| Compound | Space group | Case | Functional | Surface formation energy with respect to the bulk and H2 molecules [J m⁻²] |
|---|---|---|---|---|
| Ge3Si2C | I-4m2 | (100) surface, 7.4 Å film, hydrogen-capped | PBEsol | -0.213 |